Calculated properties

When CoNi5Al9 (R3) is calculated with r²SCAN, the unit cell volume (hexagonal axes, 45 atoms) is 605.6 Å³.
We ran r²SCAN on SrMgTiO<sub>4</sub> (P2/c) and found that its unit cell volume (Z = 2) is 183.3 Å³.
We ran GGA-PBE on Ba<sub>2</sub>CaAl<sub>2</sub>Si<sub>2</sub> (Immm) and found that its unit cell volume is 408.1 Å³, its number of atoms in the cell is 14 and its volume per atom is 29.15 Å³.
When rutile IrO<sub>2</sub> is calculated with LDA, the unit cell volume is 61.59 Å³ and the number of atoms in the cell is 6.
When PtTe2 (Fd-3m) is calculated with r²SCAN, the unit cell volume is 1421 Å³ and the number of formula units Z is 16.
When ZnTiF6 (R-3) is calculated with PBEsol+U, the unit cell volume (hexagonal axes) is 325.9 Å³ and the number of formula units Z is 3.
We ran r²SCAN on fluorite-type PtGa<sub>2</sub> and found that its unit cell volume is 208.9 Å³ and its number of formula units Z is 4.
When Ti<sub>6</sub>AlSnC<sub>2</sub> (Fm-3m) is calculated with GGA-PBEsol, the unit cell volume (40 atoms) is 579.3 Å³.
We ran BEEF-vdW on Ta2MoAu (Fm-3m) and found that its unit cell volume (16 atoms) is 281.3 Å³ and its volume per atom is 17.58 Å³.
We ran r²SCAN+rVV10+SOC on Cd<sub>3</sub>Zn<sub>2</sub>SSe<sub>4</sub> (R3m) and found that its unit cell volume (hexagonal axes) is 757.4 Å³ and its number of formula units Z is 3.
When Zr5Ir3S (P63/mcm) is calculated with r²SCAN, the unit cell volume is 332.1 Å³ and the number of formula units Z is 2.
We ran r²SCAN on Ba2CdGe3 (C2/m) and found that its unit cell volume is 699.8 Å³ and its number of atoms in the cell is 24.
We ran GGA-PBE on K<sub>4</sub>BaTe<sub>3</sub> (I4/mcm) and found that its unit cell volume (32 atoms) is 1314 Å³ and its volume per atom is 41.07 Å³.
We ran r²SCAN on Nd<sub>6</sub>Ti<sub>8</sub>O<sub>25</sub> (Cmc2<sub>1</sub>) and found that its unit cell volume is 1934 Å³ and its number of atoms in the cell is 156.
When ZrTi<sub>2</sub>O<sub>6</sub> (C222) is calculated with rigid-ion Morse (force field), the unit cell volume is 392.1 Å³ and the number of atoms in the cell is 18.
We ran r²SCAN on Mo<sub>2</sub>CSi (Pmn2<sub>1</sub>) and found that its unit cell volume is 103.3 Å³, its number of formula units Z is 2 and its volume per atom is 12.91 Å³.
We ran MS2 on L21 VNi<sub>2</sub>Al and found that its unit cell volume (16 atoms) is 190.0 Å³ and its volume per atom is 11.88 Å³.
We ran MACE-MPA-0 (machine-learned potential) on Fe<sub>5</sub>Pt<sub>2</sub> (C2/m) and found that its unit cell volume is 185.6 Å³ and its number of atoms in the cell is 14.
We ran r²SCAN+rVV10 on KMgI3 (R-3c) and found that its unit cell volume (hexagonal axes, Z = 6) is 1110 Å³.
When Zn<sub>3</sub>BN<sub>3</sub> (P2<sub>1</sub>3) is calculated with r²SCAN, the unit cell volume is 311.9 Å³ and the number of formula units Z is 4.
We ran r²SCAN on TaNb<sub>2</sub>Mn (Immm) and found that its unit cell volume is 128.9 Å³, its number of atoms in the cell is 8 and its volume per atom is 16.11 Å³.
We ran GGA-PBEsol on IrCuZnSn (I-4m2) and found that its unit cell volume is 118.2 Å³ and its number of formula units Z is 2.
When In<sub>3</sub>GaS<sub>2</sub>Se<sub>4</sub> (Cm) is calculated with r²SCAN, the unit cell volume (20 atoms) is 646.5 Å³.
We ran r²SCAN on infinite-layer CaCuO<sub>2</sub> and found that its unit cell volume is 46.56 Å³ and its number of atoms in the cell is 4.
When KTcN<sub>2</sub> (P4<sub>1</sub>2<sub>1</sub>2) is calculated with r²SCAN+rVV10, the unit cell volume is 278.1 Å³, the number of formula units Z is 4 and the volume per atom is 17.38 Å³.
When InS (P6<sub>3</sub>/mmc) is calculated with rev-vdW-DF2, the unit cell volume is 214.1 Å³ and the number of formula units Z is 4.
We ran r²SCAN on W<sub>2</sub>MoGe<sub>3</sub>Si<sub>3</sub> (I4mm) and found that its unit cell volume is 256.2 Å³, its number of atoms in the cell is 18 and its volume per atom is 14.23 Å³.
We ran r²SCAN on RbClO<sub>4</sub> (Pnma) and found that its unit cell volume is 388.1 Å³ and its number of atoms in the cell is 24.
When LaTmSc<sub>2</sub>O<sub>6</sub> (Pmc2<sub>1</sub>) is calculated with r²SCAN, the unit cell volume (Z = 2) is 252.2 Å³.
When Ce<sub>2</sub>PuO<sub>4</sub>Se (P4/mmm) is calculated with r²SCAN+U, the unit cell volume is 138.4 Å³, the number of formula units Z is 1 and the volume per atom is 17.30 Å³.
When Al<sub>3</sub>GaO<sub>6</sub> (R3) is calculated with LDA, the unit cell volume (hexagonal axes) is 259.2 Å³ and the number of atoms in the cell is 30.
When GdPd15PSe31 (P1) is calculated with r²SCAN+rVV10, the unit cell volume (48 atoms) is 1064 Å³.